Calculated properties

cubic double perovskite RuCrSr2O6 by r2SCAN => magnetic moment 0.00 μB/formula unit
ScNi2ErO5 [#2] by HSE06 (remark: 4f moments left out) => total spin moment 0.00 μB/formula unit
LiInSi [P63mc] by r2SCAN+rVV10 => total spin moment 0.00 μB/formula unit
InMg3Y4 [#166] by r2SCAN => total spin moment 0.00 μB/formula unit
MnAl [#123] by MS2 (remark: not the ground state) => magnetic moment 0.00 μB per formula unit
CaIn7Sn [P3m1] by r2SCAN => magnetic moment per formula unit 0.00 μB
KSn2Sb2 [C2/m] by r2SCAN+rVV10 => magnetic moment per formula unit 0.00 μB
SnNH3Br2 [#8] by r2SCAN+rVV10 => net moment per formula unit 0.00 μB
Ti3Si [#194] by r2SCAN => total spin moment 0.00 μB per formula unit
Mn2SSe [P4mm] by PBE+rVV10L => total magnetic moment per formula unit 0.00 μ_B
Gd2EuSe4 [#122] by PBE => net moment 0.00 μB/formula unit
K3NaFe2O8 [P-3m1] by r2SCAN => total spin moment 0.00 μB/formula unit
Ag3V [#221] by PBEsol (remark: another spin order may be lower) => total spin moment 3.46 μB per formula unit
Ga3Mn4Nb2C3 [#15] by r2SCAN => magnetic moment per formula unit 10.9 μB
Au3Co2NiO6 [C2/m] by GAM (remark: not the ground state; doubtful: the run may have ended in a false, metastable or unconverged electronic or spin state) => total magnetic moment 0.00 μB per formula unit
NiPtFeMn [#47] by PBE (remark: another spin order may be lower) => net magnetic moment 7.12 μB/formula unit
VNbSrO6 [#15] by r2SCAN => total magnetic moment 0.00 μB per formula unit
Fe2NaCsO4 [#28] by r2SCAN => total magnetization 0.00 μB per formula unit
SnCoRbF7 [#63] by r2SCAN => total magnetic moment 0.00 μB per formula unit
Au2TmEr [#38] by r2SCAN (remark: 4f moments left out) => net moment 0.00 μB/formula unit
RhNi2Fe [#139] by r2SCAN => net moment 5.51 μB/formula unit
NbRuO4 [#119] by r2SCAN (remark: another spin order may be lower) => magnetic moment 1.02 μB per formula unit
alpha-gallium germanium telluride by vdW-DF3-opt2 => net magnetic moment 0.00 μB per formula unit
Co12Ce2P7 [#174] by r2SCAN => total spin moment per formula unit 7.22 μB
BeMnTi [#63] by PBE => magnetic moment 0.00 μB/formula unit
Na3Ag3P2 [R-3m] by r2SCAN+rVV10 => net moment 0.00 μB/formula unit
copper niobate [#2] by PBEsol (remark: not the ground state) => net moment per formula unit 1.00 μB
FeB2O4 [#15] by PBEsol+SOC (remark: not the ground state) => total magnetization 4.00 μB per formula unit
Sc5MgIn3 [P63/mcm] by r2SCAN (remark: the magnetic order is undecided) => total spin moment per formula unit 0.00 μB
Pt2MnSb [#225] by PBEsol (remark: another spin order may be lower) => magnetic moment 4.18 μB per formula unit
MnMgB4 [#55] by r2SCAN => net moment per formula unit 0.00 μB
boron thiophosphate [#82] by r2SCANh => magnetic moment per formula unit 0.00 μB